{"formula": "HFeO₂", "sg": "Pmn2₁", "xc": "SevenNet-l3i5 (machine-learned potential)", "volume of the conventional unit cell [Å³]": 69.04, "number of atoms in the cell": 8}
{"formula": "copper carbide Cu₃C", "sg": "R3̄c", "xc": "MS-B86bl", "unit cell volume (hexagonal axes) [Å³]": 268.1, "number of formula units Z": 6, "volume per atom [Å³]": 11.17}
{"formula": "B₅PAs₃Sb", "sg": "R3m", "xc": "r2SCAN", "cell volume V (hexagonal axes) [Å³]": 424.4, "number of formula units Z": 3}
{"formula": "barium titanium gallium oxide BaTi₂GaO₆", "sg": "Cm", "xc": "PBEsol", "volume of the unit cell (Z = 2) [Å³]": 228.6}